DFT-r2SCAN gives trigonal Al₆YBN₈ (P3m1) an atomic volume of 10.7 A^3/atom. r²SCAN+U and HSE06 predicts that monoclinic MoTiZrO₆ (Pc) has an ε_∞ of 5.84, an ionic contribution to the dielectric constant of 41.5, an index of refraction (n) of 2.42, a birefringence of 0.133, a sub-bandgap reflectance of 0.172 and an electronic contribution to the polarizability of 15.4 Å³ per formula unit. DFT-HSE06 gives Moᵢ in cubic ZnTe (F4̄3m) a zero-phonon line for hole capture in charge state 0 of 1.44 eV, a relaxation energy for hole capture in charge state 0 of 0.23 eV, a mean phonon energy ħω for hole capture at q = 0 of 20 meV, a lower-bound estimate of the Huang–Rhys parameter S for hole trapping in charge state 0 of 11.6, a classical activation energy for non-radiative capture of a hole by the defect with charge 0 of 1.59 eV and an E_em (radiative h⁺ capture, initial charge 0) of 1.21 eV. r²SCAN+rVV10 predicts that non-crystalline La–Y–Al–O (21.6 at.% La, 9.6 at.% Y, 8.8 at.% Al and 60 at.% O) (remark: a learned potential made the glass) has a k_min(300 K) in the Cahill-Pohl model of 0.81 W/m·K, a Cahill–Pohl κ_min in the high-temperature limit of 0.90 W/m·K, a longitudinal wave velocity of 4.96 km/s and a transverse sound velocity of 2.49 km/s. r²SCAN+rVV10 gives Ba3Se2Br2 (C2/m) a convex hull distance ΔE_hull of 108 meV atom⁻¹, a cohesive energy per atom of 4.51 eV/atom and a volumetric mass density of 4.10 g/cm^3. DFT-r2SCAN gives alpha-B₆O an ε_∞ of 5.59, an ionic contribution to the dielectric constant of 0.67, an index of refraction (n) of 2.36, a birefringence of 0.143, a sub-bandgap reflectance of 0.164 and an electronic contribution to the polarizability of 7.38 Å³ per formula unit. r²SCAN+rVV10 gives rhombohedral NpLiNa₂I₆ (R3) a calculated band-gap energy of 1.82 eV. r²SCAN+rVV10 gives monoclinic C₁₇H₁₀BrNO₄ (P2₁) a mean atoms-in-molecules (AIM) charge on C of 0.12 e, a mean atoms-in-molecules (AIM) charge on H of 0.10 e, a mean atoms-in-molecules (AIM) charge on O of -0.83 e, a mean atoms-in-molecules (AIM) charge on N of 0.45 e and a mean atoms-in-molecules (AIM) charge on Br of -0.09 e.